Simulation summary

TiN deposited on AlGaAs$_{2}$(001)
functional: r2SCAN meta-GGA
areal energy density of the interface: 1.62 J/m2

Be$_{4}$B deposited on Ge(110)
functional: r2SCAN meta-GGA
areal energy density of the interface: 1.37 J/m2

AuAl$_{2}$ deposited on SiGe(110)
functional: r2SCAN meta-GGA
areal energy density of the interface: 1.07 J/m2

HfNi$_{2}$Ga deposited on Ga$_{2}$AsSb(001)
functional: r2SCAN meta-GGA
areal energy density of the interface: 0.61 J/m2

Hf$_{5}$Sn$_{3}$ deposited on AlN(000$\bar{1}$)
functional: r2SCAN meta-GGA
areal energy density of the interface: 1.86 J/m2

CuAl deposited on Si(111)
functional: r2SCAN meta-GGA
areal energy density of the interface: 0.79 J/m2

Yb$_{3}$Si$_{5}$ deposited on InGaAs$_{2}$(001)
functional: r2SCAN meta-GGA
areal energy density of the interface: 0.19 J/m2

AuAl2 on In2AsP(001)
functional: r2SCAN meta-GGA
areal energy density of the interface: 0.70 J/m2

ZrZn$_{2}$ deposited on InP(110)
functional: r2SCAN meta-GGA
areal energy density of the interface: 0.07 J/m2

ZrSi$_{2}$ deposited on SiGe(110)
functional: r2SCAN meta-GGA
areal energy density of the interface: 1.15 J/m2

Y$_{3}$Si$_{5}$ deposited on Si(100)
functional: r2SCAN meta-GGA
areal energy density of the interface: 1.09 J/m2

α-FeSi$_{2}$ deposited on AlSb(001)
functional: r2SCAN meta-GGA
areal energy density of the interface: 1.29 J/m2

BaSi deposited on Si(111)
functional: r2SCAN meta-GGA
areal energy density of the interface: 0.516 J/m2

ScAs deposited on InAlAs$_{2}$(001)
functional: r2SCAN meta-GGA
areal energy density of the interface: 1.22 J/m2

MoP deposited on diamond(110)
functional: r2SCAN meta-GGA
areal energy density of the interface: 4.51 J/m2

TiSi$_{2}$ deposited on GaSb(100)
functional: r2SCAN meta-GGA
areal energy density of the interface: 1.24 J/m2

LaPt2 on InGaP2(110)
functional: r2SCAN meta-GGA
areal energy density of the interface: 0.19 J/m2

Ho deposited on InP(100)
functional: r2SCAN meta-GGA
areal energy density of the interface: -3.95 J/m2

TaIr deposited on O-terminated diamond(111)
functional: r2SCAN meta-GGA
areal energy density of the interface: -3.25 J/m2

Y$_{3}$Si$_{5}$ deposited on Si(110), with Sb segregated at the interface
functional: r2SCAN meta-GGA
areal energy density of the interface: 1.00 J/m2

TaPd$_{2}$ deposited on GaN(0001)
functional: r2SCAN meta-GGA
areal energy density of the interface: 1.17 J/m2

Sc5Si3 on Si(001), with segregated Sb
functional: r2SCAN meta-GGA
areal energy density of the interface: 0.82 J/m2

ZrRuSi deposited on Cd$_{2}$SeTe(001)
functional: r2SCAN meta-GGA
areal energy density of the interface: 0.49 J/m2

ScPd3 on Ge(110)
functional: r2SCAN meta-GGA
areal energy density of the interface: 0.24 J/m2